DFT results

Crystal	Space group	System	Theory	Remark	Surface formation energy [J/m²]
BeCd2O3	Cmc21	(110) surface, 5.0 Å film	SG4	doubtful: it includes the strain energy of another functional's geometry	1.16
Bi2RhZr6	P-62m, no. 189	(11-21) surface plane	r2SCAN	-	1.45
ZnCd2O3	Imm2, no. 44	(1 0 0) surface plane	r2SCAN	-	0.92
Magnéli phase V4O7	-	(0 0 1) surface plane, O-terminated, with VO beneath	r2SCAN	-	1.12